Computed values

formula	space group	functional	result
NaW₅ReAsTe₇	#1	r²SCAN	unit cell volume (15 atoms) 375.3 Å³
PtAuCu₂Zn₄	#47	PBEsol	cell volume V (8 atoms) 108.8 Å³
Hf₆Co₇Ga₁₆	#225	r²SCAN	unit-cell volume 1694 Å³; number of formula units Z 4
Rb2Sn2O3	R-3m	r²SCAN+rVV10	volume of the unit cell (hexagonal axes, Z = 3) 477.5 Å³
TiNbMoGe	#99	HSE06	cell volume 63.66 Å³; number of formula units Z 1
VTe₂	#186	rev-vdW-DF2	volume of the conventional unit cell 150.9 Å³; number of formula units Z 2; volume per atom 25.15 Å³
In₄Se₃S	#156	PET-OMat-S+D3(BJ) (machine-learned potential)	volume of the unit cell 229.4 Å³; number of formula units Z 1
MoPt₂	#71	AM05	unit cell volume (6 atoms) 88.47 Å³
TaMoN	#129	HSE06	unit cell volume 73.05 Å³; number of formula units Z 2; volume per atom 12.18 Å³
HfGeS	#129	r²SCAN+SOC	conventional cell volume (Z = 2) 104.1 Å³; volume per atom 17.35 Å³
C₇H₄N₃OTl	#14	r²SCAN+rVV10	unit cell volume (64 atoms) 769.3 Å³
BeCd₃S₂Se₂	#160	HISS	unit cell volume (hexagonal axes) 464.9 Å³; number of atoms in the cell 24; volume per atom 19.37 Å³
SnSeS	#127	HISS+SOC	unit cell volume (12 atoms) 287.8 Å³
Ir₄Pt₂NiRhAl₄	#107	PET-OMat-S (machine-learned potential)	volume of the unit cell (24 atoms) 335.2 Å³
AgAlTe2	I-42d	r²SCAN	unit cell volume (Z = 4) 490.9 Å³
In₅NP₄	#160	GFN1-xTB (tight binding)	cell volume V (hexagonal axes, 30 atoms) 744.3 Å³
Cd₂Mg₃ZnS₂Se₄	#1	PET-MAD-S 1.6+D3(BJ) (machine-learned potential)	cell volume V 297.8 Å³; number of atoms in the cell 12
La₂RhIn₄Si₂	#139	HSE06	unit cell volume (18 atoms) 426.2 Å³; volume per atom 23.68 Å³
Sr₂SiS₄	#4	r²SCAN+rVV10	unit cell volume (Z = 2) 338.1 Å³; volume per atom 24.15 Å³
MoVAl	I4mm	optB88-vdW	cell volume 89.20 Å³; number of formula units Z 2; volume per atom 14.87 Å³
FeCo3Ni3	P63/m	EAM (force field)	unit-cell volume 155.4 Å³; number of atoms in the cell 14
PbTiTeO₆	#33	r²SCAN	conventional cell volume 458.3 Å³; number of atoms in the cell 36
ZrNbZn₆	#123	GAM	volume of the conventional unit cell (8 atoms) 131.3 Å³
CuBC₄N₄	#215	MACE-MPA-0 (machine-learned potential)	conventional cell volume 154.5 Å³; number of formula units Z 1
YFe₄P₂	#136	r²SCAN	unit cell volume 194.3 Å³; number of formula units Z 2
OsRu₃Se₈	#148	PET-OMAD-S (machine-learned potential)	unit cell volume (hexagonal axes, Z = 3) 622.0 Å³; volume per atom 17.28 Å³
Zr2FeSi3	P63/mmc	r²SCAN	unit cell volume 174.1 Å³; number of formula units Z 2
Sr₂BiNbO₆	#123	PBE	unit cell volume 157.2 Å³; number of formula units Z 1; volume per atom 15.72 Å³
HgGeTeO6	P312	PBEsol	volume of the unit cell 112.0 Å³; number of formula units Z 1
Ga₂Al₂SbAs₃	#42	PET-MAD-S 1.6 (machine-learned potential)	unit cell volume 779.0 Å³; number of formula units Z 4
L21 Pd₂ZrAl	-	r²SCAN	unit cell volume (16 atoms) 265.0 Å³; volume per atom 16.56 Å³
Mg(OH)₂·H₂O	#4	r²SCAN+D3	unit cell volume (16 atoms) 108.8 Å³